First-principles data

crystal & symmetry & system & theory & S adsorption energy (r2SCAN) [eV] \\
\hline
ScPt$_{7}$Ge$_{2}$(001) & No. 139 & slab: large & DFT (r2SCAN) & -2.134 \\